{"compound": "VW₃S₃Se₅", "space_group": "P3m1, No. 156", "method": "HSE06+D3(BJ)", "remark": "another spin order may be lower", "magnetic moment [μB/formula unit]": 1.00}
{"compound": "MnIrCoAl", "space_group": "F4̄3m, No. 216", "method": "PBEsol", "remark": "other calculations of this phase find no net moment", "magnetic moment per formula unit [μB]": 4.01}